Computed values

Formula & Symmetry & Theory & Cell volume V (9 atoms) [Å³] \\
\hline
SrTa2O6 & P4/mmm & HSE06 hybrid DFT & 122.7 \\